MnPd₂PtNi₄ in #123
functional: GGA-PBEsol
unit cell volume (Z = 1): 99.37 Å³